Computed values

BiGaO3 (Pc) by r2SCAN meta-GGA -> volume of the conventional unit cell 130.5 Å³, number of formula units Z 2, volume per atom 13.05 Å³
MnP-type platinum monogermanide (Pnma) by r2SCAN meta-GGA -> volume of the conventional unit cell (8 atoms) 131.4 Å³
titanium tetrafluoride (I4/mmm) by r2SCAN+U -> volume of the conventional unit cell (10 atoms) 122.3 Å³
C10H7F2N3O (P-1) by r2SCAN+rVV10 -> volume of the conventional unit cell 448.5 Å³, number of formula units Z 2
Ni2In-type SrF2 (P63/mmc) by DFT (PBEsol) -> volume of the conventional unit cell (Z = 2) 83.19 Å³
InNa3P2 (Ibam) by r2SCAN meta-GGA -> volume of the conventional unit cell (Z = 4) 592.6 Å³, volume per atom 24.69 Å³
MoPd4Ti5 (P4/mmm) by r2SCAN meta-GGA -> volume of the conventional unit cell 156.8 Å³, number of atoms in the cell 10
BeS3TeZn3 (P3m1) by r2SCAN meta-GGA -> volume of the conventional unit cell 163.4 Å³, number of formula units Z 1
Hg5S4Se (I-4m2) by PET-OMat-S (machine-learned potential) -> volume of the conventional unit cell 554.5 Å³, number of formula units Z 2
NiO4Zn2 (Imma) by SevenNet-0 (machine-learned potential) -> volume of the conventional unit cell 295.6 Å³, number of atoms in the cell 28
B2HgO6Sn (R-3) by r2SCAN meta-GGA -> volume of the conventional unit cell (hexagonal axes) 333.1 Å³, number of atoms in the cell 30
bismuth ferrite (R3c) by DFT (PBEsol) (remark: not the ground state) -> volume of the conventional unit cell (hexagonal axes, 30 atoms) 345.1 Å³
CsTl (I4/mmm) by DFT (PBE) -> volume of the conventional unit cell 1269 Å³, number of formula units Z 12
Al3Cu2Fe2 (Cmmm) by r2SCAN meta-GGA -> volume of the conventional unit cell 179.2 Å³, number of formula units Z 2
MgO2Sn (Pmc21) by PET-OMat-S (machine-learned potential) -> volume of the conventional unit cell (Z = 2) 139.9 Å³, volume per atom 17.48 Å³
iron diantimonide (Pnnm) by r2SCAN+rVV10 -> volume of the conventional unit cell (Z = 2) 124.6 Å³